First-principles data

Task: estimate the MACE-MPA-0 (machine-learned potential) result for fluorite-type O2Sn.
Answer: E − E(Pbcn) 201.5 meV/atom